Calculations on the Pd-Zn compound Pd5Zn (C2/m, monoclinic) with DFT (PBEsol) yield a unit cell volume of 171.9 Å³, a number of atoms in the cell of 12 and a volume per atom of 14.32 Å³.

Calculations on the sodium calcium cesium chloride NaCa2CsCl6 (R3, rhombohedral) with DFT (PBEsol) yield a unit cell volume (hexagonal axes) of 863.9 Å³ and a number of formula units Z of 3.

Calculations on AgHfO(PO4) (C2/c) with r2SCAN meta-GGA yield a unit-cell volume of 419.5 Å³ and a number of atoms in the cell of 32.

With MACE-MPA-0 (machine-learned potential), we obtain for Al2SbP (Ima2, orthorhombic) a volume of the unit cell of 791.4 Å³, a number of formula units Z of 8 and a volume per atom of 24.73 Å³.

Calculations on the Y-Pd-Zn-Al compound YPdZn2Al (Imm2, orthorhombic) with MACE-MPA-0 (machine-learned potential) yield a unit cell volume of 186.3 Å³, a number of atoms in the cell of 10 and a volume per atom of 18.63 Å³.

Calculations on TaBO4 (I41/amd) with r2SCAN meta-GGA yield a volume of the unit cell of 212.2 Å³ and a number of atoms in the cell of 24.

Calculations on the niobium tantalum carbide Nb2TaC2 (C2/c, monoclinic) with r2SCAN+D3(BJ)-ATM yield a conventional cell volume of 259.1 Å³ and a number of atoms in the cell of 20.

With PET-OMat-S (machine-learned potential), we obtain for FeN (iron mononitride) (P63/mmc, hexagonal) a volume of the conventional unit cell of 32.12 Å³ and a number of formula units Z of 2.

Calculations on the copper gold telluride Cu3AuTe2 (I4132, cubic) with r2SCAN+rVV10 yield a unit cell volume (Z = 8) of 914.4 Å³.

With MACE-MPA-0+D3(BJ) (machine-learned potential), we obtain for the scandium gallium oxide ScGaO3 (C2/m, monoclinic) a volume of the unit cell (Z = 4) of 238.1 Å³ and a volume per atom of 11.90 Å³.

With MACE-MPA-0 (machine-learned potential), we obtain for filled skutterudite LaFe4Sb12 a unit cell volume (34 atoms) of 763.3 Å³.

With r2SCAN meta-GGA, we obtain for the potassium molybdenum oxide K16Mo7O29 (Pm, monoclinic) a unit cell volume of 1005 Å³, a number of formula units Z of 1 and a volume per atom of 19.32 Å³.

With r2SCAN meta-GGA, we obtain for Hf3C2Bi2 (R-3m, rhombohedral) a unit cell volume (hexagonal axes, Z = 3) of 414.3 Å³ and a volume per atom of 19.73 Å³.

With DFT (PBEsol), we obtain for Ba2Sr2HfSnS8 (Pm, monoclinic) a cell volume V of 387.0 Å³ and a number of formula units Z of 1.

With PET-OMat-S (machine-learned potential), we obtain for Ba4Mg2AgAuSn4 (Imm2, orthorhombic) a cell volume V (Z = 2) of 822.9 Å³.

With BLYP, we obtain for the Sr-Mg-Ga compound SrMg6Ga2 (P4/mmm, tetragonal) a volume of the conventional unit cell (9 atoms) of 221.7 Å³.

Calculations on the Sr-Pd-In-Ga compound SrPdIn3Ga (Cm, monoclinic) with PET-OMAD-S (machine-learned potential) yield a unit-cell volume of 547.2 Å³ and a number of atoms in the cell of 24.

With vdW-DF-cx, we obtain for SnSi5Ge6 (Cm, monoclinic) a cell volume (24 atoms) of 547.8 Å³.

With r2SCAN meta-GGA, we obtain for the Y-Th-Pt compound YThPt2 (Amm2, orthorhombic) a unit-cell volume of 186.3 Å³ and a number of atoms in the cell of 8.

Calculations on the barium phosphide Ba5P9 (Fdd2, orthorhombic) with r2SCAN+rVV10 yield a unit cell volume of 3052 Å³ and a number of atoms in the cell of 112.

With r2SCAN meta-GGA, we obtain for the cesium copper fluoride CsCu2F4 (I41/a, tetragonal) a conventional cell volume of 478.8 Å³, a number of formula units Z of 4 and a volume per atom of 17.10 Å³.

With SevenNet-0+D3(BJ) (machine-learned potential), we obtain for BaNiF6 (R-3m) a volume of the unit cell (hexagonal axes) of 332.1 Å³ and a number of formula units Z of 3.

With r2SCAN meta-GGA, we obtain for YNiO3 (yttrium nickelate) (R-3c, rhombohedral) a volume of the unit cell (hexagonal axes) of 309.1 Å³ and a number of atoms in the cell of 30.

With r2SCAN meta-GGA, we obtain for the Ir-Ni-Au compound IrNi6Au (P4/mmm, tetragonal) a unit-cell volume of 95.88 Å³ and a number of formula units Z of 1.

With r2SCAN meta-GGA, we obtain for Ti2GeC MAX phase (P63/mmc, hexagonal) a volume of the conventional unit cell of 106.4 Å³ and a number of atoms in the cell of 8.

Calculations on PbHgSSe (R3m, rhombohedral) with DFT (PBEsol) yield a cell volume (hexagonal axes, 12 atoms) of 374.8 Å³.

Calculations on Eu2GdOsO6 (R-3) with r2SCAN meta-GGA yield a unit cell volume (hexagonal axes, Z = 3) of 414.3 Å³.

Calculations on Ba2HfO4 (Pbam) with SevenNet-l3i5 (machine-learned potential) yield a volume of the conventional unit cell (14 atoms) of 241.8 Å³.

With HSE06 hybrid DFT, we obtain for the beryllium cadmium selenide BeCdSe2 (Pmn21, orthorhombic) a unit cell volume (8 atoms) of 177.9 Å³.

With r2SCAN meta-GGA, we obtain for Mg2HfB6 (P6/mmm) a cell volume V of 87.84 Å³ and a number of formula units Z of 1.

With HSE06 hybrid DFT, we obtain for TiTaNi2Al2Si2 (Pmm2, orthorhombic) a cell volume V of 110.8 Å³, a number of formula units Z of 1 and a volume per atom of 13.85 Å³.

With r2SCAN meta-GGA, we obtain for Ca3RhC4 (C2/m) a volume of the conventional unit cell (16 atoms) of 256.8 Å³.